Computed values

crystal	space group	system	theory	remark	result	observed
anatase TiO2	I41/amd	F on O's site next to Mg on Ti's site	HSE	the host may rearrange around F_O–Mg_Ti(+1)	transition level above valence band (+1/-1) 1.05 eV; transition level below conduction band (+1/-1) 2.59 eV	-
F6Rb2Th	P-62m	F_i	r²SCAN with HSE06 band edges	-	transition level above valence band (+1/0) 1.16 eV; transition level below conduction band (+1/0) 7.56 eV; transition level above valence band (0/-1) 2.18 eV; transition level below conduction band (0/-1) 6.54 eV	-
Au2BaP4	Fddd	Vac_P	r²SCAN with HSE06 band edges	-	transition level above valence band (+1/0) 0.30 eV; transition level below conduction band (+1/0) 0.38 eV; transition level above valence band (0/-1) 0.34 eV; transition level below conduction band (0/-1) 0.35 eV	-
chalcopyrite copper thiogallate	-	S_i	DD-RSH-CAM	-	transition level above valence band (+1/0) 0.56 eV; transition level below conduction band (+1/0) 2.21 eV; transition level above valence band (0/-2) 2.76 eV; transition level below conduction band (0/-2) 0.01 eV	-
La3NOS2	C2/m	Mg_La, site multiplicity 4, Wyckoff letter i, coordinates 0.2, 0, 0.67	r²SCAN with HSE06 band edges	-	transition level above valence band (0/-1) 0.81 eV; transition level below conduction band (0/-1) 2.12 eV	-
Ca5Ga6O14	Cmc2_1	Mg_Ga, Wyckoff 8b, (x, y, z) = (0.24, 0.1, 0.27)	HSE	-	transition level above valence band (0/-1) 0.88 eV; transition level below conduction band (0/-1) 4.03 eV	-
As4Cu6S9	P1	F_S, 1a position with (x, y, z) = (0.25, 0.49, 1.01)	r²SCAN with HSE06 band edges	further charges may be stable	transition level above valence band (0/-1) 0.31 eV; transition level below conduction band (0/-1) 0.80 eV	-
Ca2O3Sr	P-3m1	H_i	DD-RSH-CAM	-	transition level above valence band (+1/-1) 4.72 eV; transition level below conduction band (+1/-1) 1.93 eV	-
ordered In0.2Al0.8Sb	Imm2	Sb_Al, crystallographic site 4d, (x, y, z) = (0, 0.2, 0.0)	HSE	further charges may be stable	transition level above valence band (+2/+1) 0.42 eV; transition level below conduction band (+2/+1) 1.18 eV; transition level above valence band (+1/0) 0.79 eV; transition level below conduction band (+1/0) 0.81 eV	-
α-quartz germanium oxide	P3_121	Al_Ge-Hf_Ge associate	HSE	-	transition level above valence band (0/-1) 1.70 eV; transition level below conduction band (0/-1) 3.77 eV	-
Cd2OSe	I-42d	Co_Cd	HSE	-	transition level above valence band (+1/0) 0.20 eV; transition level below conduction band (+1/0) 0.64 eV	-
Nb9O21(PO4)	I-4	W on Nb's site, site 2a at 0 0 0	HSE	By its imaginary polar vibration the perfect crystal would distort at 0 K, and these numbers are for the undistorted form	transition level above valence band (+1/0) 2.98 eV; transition level below conduction band (+1/0) 0.71 eV; transition level above valence band (0/-1) 3.51 eV; transition level below conduction band (0/-1) 0.18 eV	-
Cl8CsH2Sb	P-1	Sr_Cs	HSE	-	transition level above valence band (+1/0) 2.51 eV; transition level below conduction band (+1/0) 0.88 eV; transition level above valence band (0/-1) 2.71 eV; transition level below conduction band (0/-1) 0.69 eV	-
CaGeO3	I41/a	interstitial Ge	HSE	further charges may be stable	transition level above valence band (+4/+2) 2.38 eV; transition level below conduction band (+4/+2) 2.20 eV; transition level above valence band (+2/0) 3.73 eV; transition level below conduction band (+2/0) 0.84 eV	-
Mg2S3Sr	P-3m1	Ni_Mg	HSE	-	transition level above valence band (+1/0) 0.15 eV; transition level below conduction band (+1/0) 3.38 eV; transition level above valence band (0/-1) 2.36 eV; transition level below conduction band (0/-1) 1.17 eV	-
O9V2Zn4	P2_1	Va_O, 2a position with (x, y, z) = (0.01, 0.18, 0.08)	r²SCAN with HSE06 band edges	further charges may be stable	transition level above valence band (+2/+1) 2.56 eV; transition level below conduction band (+2/+1) 1.43 eV	-
ordered Ca3BiAs0.5P0.5	P2_1/c	H_i	r²SCAN+rVV10 with HSE06 band edges	-	transition level above valence band (+1/-1) 0.45 eV; transition level below conduction band (+1/-1) 0.92 eV	-
double perovskite La2MgO6Pt	-	Vac_O, crystallographic site 4e, x/a = 0.34, y/b = 0.21, z/c = 0.04	r²SCAN with HSE06 band edges	further charges may be stable	transition level above valence band (+2/+1) 0.46 eV; transition level below conduction band (+2/+1) 3.44 eV	-
amorphous HfO2	-	In on Hf's site, mean over sites	r²SCAN	the same calculation in HSE06 failed its lab check; a learned potential made the glass	transition level above valence band (0/-1) 0.21 eV; transition level above valence band (-1/-2) 4.00 eV; transition level above valence band (-2/-3) 3.20 eV; transition level above valence band (-1/-3) 3.60 eV	-
bixbyite indium sesquioxide	Ia-3	Sn_In-W_In associate	PBE0	-	transition level above valence band (+4/+3) 2.50 eV	-
aluminium nitride	-	Hf_Al-Zr_Al associate	r²SCAN	-	transition level above valence band (+2/+1) 2.96 eV; transition level above valence band (+1/0) 3.60 eV; transition level above valence band (0/-1) 4.38 eV	-
Al2Ge2O7	C2/c	interstitial Al	r²SCAN with HSE06 band edges	-	transition level above valence band (+1/0) 5.52 eV; transition level below conduction band (+1/0) 0.10 eV	-
glassy Ta2O5	-	Zr_Ta, site average	r²SCAN	the same calculation in HSE06 failed its lab check; a learned potential made the glass	transition level above valence band (0/-1) 0.30 eV; transition level above valence band (-1/-2) 3.82 eV	-
diamond cubic Si	Fd-3m	Pt on Si's site	r²SCAN	-	transition level above valence band (+2/+1) -0.06 eV; transition level above valence band (+1/0) 0.27 eV; transition level above valence band (0/-1) 0.63 eV	Si (Fd-3m): defect level above the valence band 0.08 eV (single crystal, for Pt, double donor, substitutional, average of measurements, DLTS), defect level above the valence band 0.3 eV (for Pt, donor), defect level above the valence band 0.34 eV (for Pt, acceptor, assignment uncertain)
yttrium(III) fluoride	P6_3/m	O_F	HSE	-	transition level above valence band (+2/+1) 1.38 eV; transition level below conduction band (+2/+1) 9.05 eV; transition level above valence band (+1/0) 1.92 eV; transition level below conduction band (+1/0) 8.51 eV; transition level above valence band (0/-1) 4.23 eV; transition level below conduction band (0/-1) 6.20 eV	-
Ca2O4Zr	Pbam	H_i	r²SCAN with HSE06 band edges	-	transition level above valence band (+1/-1) 3.53 eV; transition level below conduction band (+1/-1) 1.93 eV	-
HgCd2SeS2	Cmc21	Hg vacancy	HSE	-	transition level above valence band (+2/0) 0.70 eV; transition level below conduction band (+2/0) 0.70 eV; transition level above valence band (0/-2) 0.74 eV; transition level below conduction band (0/-2) 0.65 eV	-
Cd3ZnS4	P-43m	In on Cd's site	r²SCAN with HSE06 band edges	-	transition level above valence band (+1/0) 2.30 eV; transition level below conduction band (+1/0) 0.03 eV	-
YAM (yttrium aluminium monoclinic)	-	H_i	DD-RSH-CAM	-	transition level above valence band (+1/-1) 5.16 eV; transition level below conduction band (+1/-1) 2.59 eV	-
Nb2Pd3Se8	Pbam	Ce on Pd's site, site 4g at 0.14 0.28 0	HSE	further charges may be stable	transition level above valence band (+1/0) 0.73 eV; transition level below conduction band (+1/0) 0.28 eV	-
Ba4Ta2O9	P63/m	Cl on O's site, site 12i at 0.11 0.36 0.61	DD-RSH-CAM	further charges may be stable	transition level above valence band (+1/0) 5.43 eV; transition level below conduction band (+1/0) 1.70 eV; transition level above valence band (0/-1) 6.10 eV; transition level below conduction band (0/-1) 1.03 eV	-
α-Al2O3	R-3c	C on Al's site next to interstitial H	HSE	C_Al–H_i(-2) has rearranged away from the named sites	transition level above valence band (0/-2) 5.67 eV; transition level below conduction band (0/-2) 2.44 eV	-